DFT results

## triclinic CaNi2(P2O7)2 [P1, no. 1]
r²SCAN+U results
C44: 37.5 GPa
C55: 37.2 GPa
C66: 34.4 GPa
C14: 4.7 GPa
C15: 3.0 GPa
C16: 1.5 GPa

## tetragonal VRh4Zn2In [P4/mmm, no. 123]
DFT-r2SCAN results
C11: 315 GPa
C12: 119 GPa
C13: 184 GPa
C33: 234 GPa
C44: 106 GPa
C66: 68.3 GPa

## orthorhombic Ti3GaAl2 [Cmmm, no. 65]
DFT-r2SCAN results
C44: 122 GPa
C55: 122 GPa
C66: 75.4 GPa

## orthorhombic ZrNiPt [Cmcm, no. 63]
DFT-r2SCAN results
C44: 34.3 GPa
C55: 117 GPa
C66: 86.3 GPa